Calculated properties

Y2TeS2 (Immm)
functional: r²SCAN+rVV10
net moment: 0.00 μB/formula unit

ScZrIrPtSb₂ (R3m, no. 160)
functional: DFT-HSE06
net moment: 0.00 μB/formula unit

Sn₂TeO₇ (I4̄2d, no. 122)
functional: r²SCAN+rVV10
net moment: 0.00 μB/formula unit

Pb₂Hf₃O₈ (C2/m, no. 12)
functional: DFT-r2SCAN
net moment: 0.00 μB/formula unit

VTe₄ (P4/nbm, no. 125)
functional: r²SCAN+rVV10
net moment: 0.00 μB/formula unit

CoCu4Sn (F-43m)
functional: HSEsol
remark: not the ground state; doubtful
net moment: 1.98 μB/formula unit

Sn₃Ge₂Br₈ (P3̄m1, no. 164)
functional: r²SCAN+rVV10
net moment: 0.00 μB/formula unit

Pb3ZnGe5O14 (C2)
functional: DFT-PBEsol
net moment: 0.00 μB/formula unit

GdIr9Ge2 (I41/amd)
functional: PBE+U
remark: another spin order may be lower
net moment: 7.06 μB/formula unit

AgCd₂InS₄ (I4̄, no. 82)
functional: r²SCAN+rVV10
net moment: 0.00 μB/formula unit

BaCo2F8 (I4/mmm)
functional: DFT-r2SCAN
net moment: 0.00 μB/formula unit

Cs3As (I4/m)
functional: r²SCAN+rVV10
net moment: 0.00 μB/formula unit